Calculated properties

[r²SCAN with HSE06 band edges] monocalcium gallate (CaGa₂O₄) (P2₁/c, monoclinic), silicon replacing gallium (Si_Ga), 4e site (0.29, 0.61, 0.62): trap level E_t − E_v (1+/0) = 4.83 eV, trap depth E_c − E_t (1+/0) = 0.05 eV
[r²SCAN+rVV10] As₀.₇₃₃Bi₁.₂₆₇Te₃ (R-3m, rhombohedral), random-alloy phase: cell volume per atom = 33.1 Å3/atom
[r2SCAN meta-GGA] LaTiNbIr2 (I-4m2), 193Ir Mössbauer spectrum: Ir isomer shift δ (vs. Ir metal) = 2.77 mm/s
[r²SCAN+U] Sr2CoO2Cl2 (I4/mmm): valence-band hole effective mass within the ab plane = 0.59 mₑ
[r²SCAN+rVV10] Y5AuSb2 (Pnma): total magnetic moment per atom = 0.15 μB/atom
[HSE06 hybrid DFT] Ba3B2N4 (P212121): heat of formation = -1.07 eV atom⁻¹
[r²SCAN+U] V₂Si₂O₇ (P-1, triclinic): rms vibrational amplitude of O in the a direction at 298 K = 0.084 Å, root-mean-square displacement of oxygen atoms along b at 298 K = 0.084 Å, r.m.s. amplitude of thermal vibration of O along the c-axis at T = 298 K = 0.088 Å
[r²SCAN+rVV10] molybdic anhydride (MoO₃) (Pc, monoclinic): distance to the convex hull = 81 meV atom⁻¹, cohesion energy = 5.65 eV atom⁻¹, calculated density = 4.72 g/cm3 [experiment: MoO3 (orthorhombic, Pnma): cohesive energy 2136 kJ/mol (atomization energy at 0 K), density 4.6 g/cm³]
[MN15-L] barium magnesium bismuth fluoride (BaMgBiF) (P4/nmm, tetragonal): conduction-band effective mass = 0.33 mₑ
[DFT (PBE)] wurtz-stannite CZSiS: calculated E_gap = 1.23 eV [experiment: optical gap 3.25 eV (orthorhombic wurtz-stannite, optical band edge)]
[HSE06 hybrid DFT] hafnium zirconate (HfZrO₄) (Pc, monoclinic), tungsten replacing hafnium (W_Hf), long-range-ordered alloy (remark: some electrons of W_Hf(-4) may be the host's own; some electrons of W_Hf(-6) may be the host's own; W_Hf(-6) may not be converged; the host may rearrange around W_Hf(-6)): trap level E_t − E_v (4-/6-) = 5.54 eV, trap depth E_c − E_t (4-/6-) = 0.04 eV
[r2SCAN meta-GGA] Ga3AlBP5 (R3m), -0.75% uniaxial strain along [11-20]: cell volume per atom = 18.6 Å3/atom